Simulation summary

Compound; Symmetry; System; Method; Remark; Result
monoclinic CoOF₃; C2/m, monoclinic; -; r²SCAN+U+rVV10; -; "mean Co Bader volume 7.7 Å3; mean O Bader volume 12.1 Å3; mean F Bader volume 12.8 Å3"
orthorhombic Sr₃In₄Ge₄; Immm, orthorhombic; -; r2SCAN; elastically unstable; "C44 -0.6 GPa; C55 6.0 GPa; C66 19.3 GPa"
orthorhombic Sr₂Mg₃Zn₆; Cmmm, orthorhombic; -; r2SCAN; -; Fermi-level density of states 0.48 per eV per atom
monoclinic C₆H₅O₃PSn; Cc, monoclinic; -; r²SCAN+rVV10 and r²SCAN; -; maximum thin-film energy harvesting figure of merit 0.42 GPa
olivine-type Mg₂SiS₄; Pnma, orthorhombic; absolute temperature 300 K; r2SCAN; -; "median mean free path of heat-carrying phonons 29 nm; median vg (heat carriers) 3.5 km/s; median lifetime of heat-carrying phonons 7.4 ps"
ν-DyBO₃; -; -; r2SCAN; -; formation energy from the elements -3.38 eV atom⁻¹
tetragonal Sc₄Ir₃Pd; P4/mmm, tetragonal; -; r2SCAN; -; formation energy from the elements -1.08 eV atom⁻¹
orthorhombic K₄BiF; Cmcm, orthorhombic; -; r²SCAN + spin-orbit coupling; -; "valence-band spin splitting Δv 0.00 meV; spin-splitting parameter α of the valence band 0.00 eV Å; magnitude of the conduction-band spin splitting 0.00 meV; spin-splitting parameter α of the conduction band 0.00 eV Å"